Computed values

[r²SCAN+rVV10] LuPS4 (P-1): DOS effective mass m*_DOS (holes) = 2.4 m₀, effective density of states at the valence band edge at 300 K = 9.5e+19 cm^-3, energy offset between the first and second valence bands = 0.07 eV
[r²SCAN+rVV10] PtS2 (P21/c): DOS effective mass m*_DOS (holes) = 1.2 m₀, effective density of states at the valence band edge at 300 K = 3.4e+19 cm^-3, energy offset between the first and second valence bands = 0.00 eV
[r²SCAN+rVV10] TlHg2PdBr8 (P-1): DOS effective mass m*_DOS (holes) = 4.6 m₀, effective density of states at the valence band edge at 300 K = 2.5e+20 cm^-3, VB1–VB2 splitting in the spin channel of the VBM = 0.15 eV
[r²SCAN+rVV10] CsC3N3Se3 (C2/c): DOS effective mass m*_DOS (holes) = 6.9 m₀, effective density of states at the valence band edge at 300 K = 4.5e+20 cm^-3, energy offset between the first and second valence bands = 0.00 eV
[r²SCAN+rVV10] NaCHN4·H2O (Pmma): DOS effective mass m*_DOS (holes) = 4.1 m₀, effective density of states at the valence band edge at 300 K = 2.1e+20 cm^-3, energy offset between the first and second valence bands = 0.54 eV
[r²SCAN+rVV10] SiH2SeS (P1): DOS effective mass m*_DOS (holes) = 2.2 m₀, effective density of states at the valence band edge at 300 K = 8.4e+19 cm^-3, energy offset between the first and second valence bands = 2.54 eV
[r²SCAN+rVV10] BAsO3 (P21/c): DOS effective mass m*_DOS (holes) = 6.0 m₀, effective density of states at the valence band edge at 300 K = 3.7e+20 cm^-3, energy offset between the first and second valence bands = 0.10 eV
[r²SCAN+U+rVV10] NiF3 (C2/m): DOS effective mass m*_DOS (holes) = 16 m₀, effective density of states at the valence band edge at 300 K = 1.7e+21 cm^-3, VB1–VB2 splitting in the spin channel of the VBM = 0.00 eV
[r²SCAN+U+rVV10] MgVBr4 (P2/m): DOS effective mass m*_DOS (holes) = 18 m₀, effective density of states at the valence band edge at 300 K = 1.9e+21 cm^-3, VB1–VB2 splitting in the spin channel of the VBM = 0.00 eV
[r²SCAN+rVV10] SrHfBr6 (C2/m): DOS effective mass m*_DOS (holes) = 8.1 m₀, effective density of states at the valence band edge at 300 K = 5.8e+20 cm^-3, energy offset between the first and second valence bands = 0.00 eV
[r²SCAN+rVV10] YAtBr2 (C2/m): DOS effective mass m*_DOS (holes) = 4.2 m₀, effective density of states at the valence band edge at 300 K = 2.2e+20 cm^-3, energy offset between the first and second valence bands = 0.03 eV
[r²SCAN+rVV10] C4H2KN3O (P21/c): DOS effective mass m*_DOS (holes) = 24 m₀, effective density of states at the valence band edge at 300 K = 3e+21 cm^-3, energy offset between the first and second valence bands = 0.00 eV